First-principles data

HSE06 predicts that MoWRhCo in #47 ((1,1) superlattice) has a computed Eg of 0.00 eV.
HSE06 gives LuLaO2 in #166 a computed Eg of 0.00 eV.
HSE06 gives zinc blende MnS a computed Eg of 3.31 eV.
r2SCAN predicts that Y3Ag2Zn2 in #12 has a computed Eg of 0.00 eV.
r²SCAN+rVV10 gives InSnSe in #164 a computed Eg of 0.00 eV.
HSE06 gives CsPtIO6 in #149 a computed Eg of 3.81 eV.
r²SCAN+rVV10 predicts that the (010) facet of double perovskite Ca2AlTaO6 (slab thickness = 5.4 Å) has a computed Eg of 3.73 eV.
BEEF-vdW gives MgAl2Se4 in P-42m (P-42m order) a computed Eg of 2.08 eV.